{"formula": "Bi2In4S9", "sg": "P-3c1", "case": "In vacancy, site 4d at 1/3 2/3 0.32, in the growth that favours it most", "xc": "r²SCAN with HSE06 band edges", "formation energy ΔEf with the Fermi level at the center of the bandgap [eV]": 0.91}
{"formula": "La₁₀Se₁₉", "sg": "P4₂/n", "case": "Sb_Se, site 8g at 0.07 0.61 0.75, in the growth that favours it most", "xc": "r²SCAN+rVV10 with HSE06 band edges", "formation energy ΔEf with the Fermi level at the center of the bandgap [eV]": 0.65}
{"formula": "P₄RuSi₄", "sg": "P1", "case": "Se_P, site 1a at 0.34 0.23 0.76, in the growth that favours it most", "xc": "r²SCAN with HSE06 band edges", "formation energy ΔEf with the Fermi level at the center of the bandgap [eV]": 0.84}
{"formula": "Sr4BiI5", "sg": "C2/m", "case": "Fe on Sr's site, site 4i at 0.5 0 0.76, in the growth that favours it most", "xc": "r²SCAN+rVV10 with HSE06 band edges", "formation energy ΔEf with the Fermi level at the center of the bandgap [eV]": 2.30}
{"formula": "Cu2HgSiSe2S2", "sg": "Fmm2", "case": "V on Cu's site, in the growth that favours it most", "xc": "r²SCAN with HSE06 band edges", "remark": "further charges may be stable", "formation energy ΔEf with the Fermi level at the center of the bandgap [eV]": 1.75}
{"formula": "anticotunnite Li₂O", "case": "Na_Li, site 4c at 0.01 0.25 0.16, in the growth that favours it most", "xc": "r²SCAN with HSE06 band edges", "formation energy ΔEf with the Fermi level at the center of the bandgap [eV]": 0.44}
{"formula": "ordered BaSe₀.₅S₀.₅", "sg": "R3̄m", "case": "Sᵢ, in the growth that favours it most", "xc": "r²SCAN+rVV10 with HSE06 band edges", "remark": "further charges may be stable", "formation energy ΔEf with the Fermi level at the center of the bandgap [eV]": 1.07}
{"formula": "Al₂As₃In", "sg": "Cc", "case": "Mg_Al, site 4a at 0.0 0.25 0.5, in the growth that favours it most", "xc": "r²SCAN+rVV10 with HSE06 band edges", "formation energy ΔEf with the Fermi level at the center of the bandgap [eV]": 0.26}
{"formula": "Ga₂P₄Sr₃", "sg": "C2/c", "case": "V_P, site 8f at 0.16 0.08 0.58, in the growth that favours it most", "xc": "r²SCAN with HSE06 band edges", "remark": "further charges may be stable", "formation energy ΔEf with the Fermi level at the center of the bandgap [eV]": 1.67}
{"formula": "defect chalcopyrite Ga₂Se₄Zn", "case": "F_Se, in the growth that favours it most", "xc": "r²SCAN with HSE06 band edges", "remark": "further charges may be stable", "formation energy ΔEf with the Fermi level at the center of the bandgap [eV]": 1.22}
{"formula": "CdCu₂GeS₂Se₂", "sg": "Fmm2", "case": "Al_Ge, in the growth that favours it most", "xc": "r²SCAN with HSE06 band edges", "formation energy ΔEf with the Fermi level at the center of the bandgap [eV]": 0.57}
{"formula": "bixbyite Dy₂O₃", "case": "Naᵢ, in the growth that favours it most", "xc": "r²SCAN with HSE06 band edges", "formation energy ΔEf with the Fermi level at the center of the bandgap [eV]": 0.46}
{"formula": "PtN2", "sg": "Pa-3", "case": "interstitial H, in the growth that favours it most", "xc": "r²SCAN with HSE06 band edges", "formation energy ΔEf with the Fermi level at the center of the bandgap [eV]": 3.32}
{"formula": "AlN", "case": "O_N, in the growth that favours it most", "xc": "r²SCAN with HSE06 band edges", "remark": "further charges may be stable", "formation energy ΔEf with the Fermi level at the center of the bandgap [eV]": -0.06}
{"formula": "HgCd3Cl8", "sg": "R-3m", "case": "interstitial H, in the growth that favours it most", "xc": "r²SCAN+rVV10 with HSE06 band edges", "remark": "further charges may be stable", "formation energy ΔEf with the Fermi level at the center of the bandgap [eV]": 1.09}
{"formula": "Ca₃HfN₆Zr₂", "sg": "C2/m", "case": "Al_Zr, in the growth that favours it most", "xc": "r²SCAN with HSE06 band edges", "formation energy ΔEf with the Fermi level at the center of the bandgap [eV]": 2.32}
{"formula": "Al₂B₂CaO₇", "sg": "R3̄c", "case": "Si_B, in the growth that favours it most", "xc": "r²SCAN with HSE06 band edges", "formation energy ΔEf with the Fermi level at the center of the bandgap [eV]": 2.17}
{"formula": "Ba₂BiO₄", "sg": "P1", "case": "Hᵢ, in the growth that favours it most", "xc": "r²SCAN with HSE06 band edges", "remark": "further charges may be stable", "formation energy ΔEf with the Fermi level at the center of the bandgap [eV]": 0.83}
{"formula": "stannite-type Cu₂GeSe₄Zn", "case": "Cr_Zn, in the growth that favours it most", "xc": "r²SCAN with HSE06 band edges", "formation energy ΔEf with the Fermi level at the center of the bandgap [eV]": 0.91}
{"formula": "Ba2GeO4", "sg": "P21/c", "case": "Ge vacancy, in the growth that favours it most", "xc": "r²SCAN with HSE06 band edges", "remark": "further charges may be stable", "formation energy ΔEf with the Fermi level at the center of the bandgap [eV]": 2.63}
{"formula": "2H-CuO₂Sc", "case": "C_O, in the growth that favours it most", "xc": "r²SCAN with HSE06 band edges", "remark": "further charges may be stable", "formation energy ΔEf with the Fermi level at the center of the bandgap [eV]": 7.36}
{"formula": "AsIn", "case": "F_As, in the growth that favours it most", "xc": "r²SCAN+rVV10 with HSE06 band edges", "remark": "further charges may be stable", "formation energy ΔEf with the Fermi level at the center of the bandgap [eV]": 1.30}
{"formula": "GeMg₂O₄", "sg": "Pnma", "case": "Cl_O, site 8d at 0.16 0.52 0.27, in the growth that favours it most", "xc": "r²SCAN with HSE06 band edges", "formation energy ΔEf with the Fermi level at the center of the bandgap [eV]": 1.30}
{"formula": "MgZnSn2As4", "sg": "I-4", "case": "Sb on Sn's site, site 2b at 0 0 0.5, in the growth that favours it most", "xc": "r²SCAN+rVV10 with HSE06 band edges", "formation energy ΔEf with the Fermi level at the center of the bandgap [eV]": 0.60}
{"formula": "Ag6W3O8(TeO3)4", "sg": "C2/c", "case": "O vacancy, site 8f at 0.21 0.06 0.34, in equilibrium with the phases into which the crystal would decompose", "xc": "r²SCAN with HSE06 band edges", "remark": "further charges may be stable", "formation energy ΔEf with the Fermi level at the center of the bandgap [eV]": 2.27}
{"formula": "orthorhombic perovskite GaO₃Y", "case": "Hᵢ, in the growth that favours it most", "xc": "r²SCAN with HSE06 band edges", "formation energy ΔEf with the Fermi level at the center of the bandgap [eV]": 1.19}
{"formula": "AlLa₂O₆Sc", "sg": "P2₁/c", "case": "Hᵢ, in the growth that favours it most", "xc": "r²SCAN with HSE06 band edges", "formation energy ΔEf with the Fermi level at the center of the bandgap [eV]": 1.79}
{"formula": "SmOF", "sg": "R-3m", "case": "S on F's site, in the growth that favours it most", "xc": "r²SCAN with HSE06 band edges", "remark": "further charges may be stable", "formation energy ΔEf with the Fermi level at the center of the bandgap [eV]": 2.55}
{"formula": "Na3SmBr6", "sg": "R-3", "case": "interstitial H, in the growth that favours it most", "xc": "r²SCAN+rVV10 with HSE06 band edges", "formation energy ΔEf with the Fermi level at the center of the bandgap [eV]": 2.13}
{"formula": "double perovskite Ba₂MgMoO₆", "case": "Mo_Mg, in the growth that favours it most", "xc": "r²SCAN with HSE06 band edges", "remark": "further charges may be stable", "formation energy ΔEf with the Fermi level at the center of the bandgap [eV]": -5.51}
{"formula": "Al₂Cu₂S₃Se", "sg": "C2", "case": "Cr_Cu, in the growth that favours it most", "xc": "r²SCAN with HSE06 band edges", "formation energy ΔEf with the Fermi level at the center of the bandgap [eV]": 1.12}
{"formula": "zinc blende MgTe", "case": "Liᵢ, in the growth that favours it most", "xc": "r²SCAN+rVV10 with HSE06 band edges", "formation energy ΔEf with the Fermi level at the center of the bandgap [eV]": -0.06}